## tin selenide (Sn4Se9) in C2/m
r2SCAN+rVV10 results
magnetic moment: 0.00 μB/formula unit

## Ba6P3O in Cmc2_1
r2SCAN+rVV10 results
remark: the magnetic order is undecided
net magnetic moment: 0.9 μB per formula unit

## copper niobium telluride (CuNbTe2) in P6_3mc
rev-vdW-DF2 results
magnetic moment: 0.00 μB per formula unit

## CuSiO in Cmcm
DFT (r2SCAN) results
net magnetic moment: 0.00 μB per formula unit

## FeAlO2(OH)2 in Fdd2
r2SCAN+rVV10 results
net moment per formula unit: 0.00 μB

## Cu2Cr2PAs in P4mm
rev-vdW-DF2 results
total spin moment: 0.16 μB/formula unit

## manganese vanadium oxide (Mn2VO6) in P-42_1m
r2SCAN+U results
magnetic moment: 0.00 μB per formula unit

## cesium manganese iridium hydride (CsMnIrH6) in P2_1/c
DFT (r2SCAN) results
magnetic moment: 0.00 μB per formula unit

## MgCdSi2P4 in I-4
hybrid DFT (HSE06) results
total spin moment per formula unit: 0.00 μB

## ZnMnB4C16N16 in P-3m1
r2SCAN+rVV10 results
remark: the magnetic order is undecided
total spin moment per formula unit: 5.00 μB

## NbMnGaC in P-3m1
DFT (r2SCAN) results
magnetic moment: 2.47 μB per formula unit

## La2SnTe in R-3m
DFT (r2SCAN) results
total spin moment: 0.00 μB per formula unit